Simulation summary

r2SCAN gives MgTaPt6 (space group P4/mmm, #123) a formation energy of -0.8 eV/atom.

r2SCAN predicts that AlSiCN (space group P3m1) has a formation energy of -0.9 eV/atom.

r2SCAN predicts that ZrMnGa (space group Imma, #74) has a formation energy of -0.4 eV/atom.

PET-OMat-S+D3(BJ) (machine-learned potential) predicts that SnPt2S2Se4 (space group C2, #5) (remark: doubtful: it relaxed to a cell whose proportions differ from the given one's by over 8%) has a formation energy of -0.4 eV/atom.

r2SCAN gives Sc2B2O (space group R-3m, #166) a formation energy of -1.9 eV/atom.

r2SCAN predicts that YPt6Zn (space group P4/mmm) has a formation energy of -0.7 eV/atom.

r²SCAN+rVV10 gives Tl3LaCl6 (space group P2_1/c, #14) a formation energy of -1.8 eV/atom.

PET-OMAD-S (machine-learned potential) predicts that TiNbMo5 (space group Fmm2) has a formation energy of 0.0 eV/atom.

LDA predicts that Ta3WSi2 (space group Fmm2, #42) (remark: doubtful: it includes the strain energy of another functional's geometry) has a formation energy of -0.5 eV/atom.

LDA gives BaSnTe2 (space group R-3m, #166) (remark: doubtful: it includes the strain energy of another functional's geometry) a formation energy of -0.9 eV/atom.

rev-vdW-DF2 predicts that α-germanium monosulfide has a formation energy of -0.3 eV/atom. Experimentally, it has a formation enthalpy of -69 kJ/mol (orthorhombic).

MACE-MPA-0 (machine-learned potential) gives Co4CuPt3 (space group Cm) a formation energy of 0.0 eV/atom.

PET-OMAD-S (machine-learned potential) gives Au2InSn (space group P-6m2, #187) (3 + 3 superlattice) a formation energy of -0.2 eV/atom.

WC predicts that Na2CdSnCl6 (space group R3, #146) has a formation energy of -1.6 eV/atom.

r²SCAN+D3(BJ)-ATM+SOC predicts that half-Heusler LiGaSi (remark: doubtful: it includes the strain energy of another functional's geometry) has a formation energy of -0.2 eV/atom.

r²SCAN+rVV10 gives TlCuOsCl6 (space group C2) a formation energy of -0.8 eV/atom.

LDA predicts that Ba3La (space group P-6m2, #187) has a formation energy of 0.1 eV/atom.

r2SCAN predicts that BaCeN2 (space group P6_3/mmc, #194) has a formation energy of -1.3 eV/atom.

r2SCAN predicts that K3IF8 (space group I4/mmm, #139) has a formation energy of -2.3 eV/atom.

r²SCAN+D3(BJ)-ATM gives Hf3ON (space group R3m) a formation energy of -1.8 eV/atom.

SevenNet-l3i5 (machine-learned potential) predicts that Ti3Nb2CN4 (space group C2/m, #12) has a formation energy of -1.3 eV/atom.

r2SCAN gives Ba8SrPt4 (space group C2/m, #12) a formation energy of -0.7 eV/atom.

r2SCAN predicts that ScIrCuSi2 (space group I-4m2, #119) has a formation energy of -0.7 eV/atom.

rSCAN gives Ba2NiF6 (space group P-3m1, #164) (remark: doubtful: it includes the strain energy of another functional's geometry) a formation energy of -3.6 eV/atom.

r2SCAN predicts that In8Sb7As (space group F-43m, #216) has a formation energy of -0.3 eV/atom.

r²SCAN+rVV10 predicts that Bi4SeS5 (space group C2/m, #12) has a formation energy of -0.3 eV/atom.

r²SCAN+D3(BJ) gives BiSb3S4F4 (space group Pm) a formation energy of -1.3 eV/atom.

r2SCAN predicts that Sr2Pd3AuAl4 (space group P-4m2, #115) has a formation energy of -0.7 eV/atom.

r2SCAN predicts that La3PtTe2 (space group I4/mmm) has a formation energy of -1.6 eV/atom.

PBEsol gives beta-B3Si a formation energy of 0.0 eV/atom.

r2SCAN predicts that Hf3NbC4 (space group Cmmm) has a formation energy of -1.0 eV/atom.

r2SCAN gives SrNiCu2Ga4 (space group R-3m) a formation energy of -0.3 eV/atom.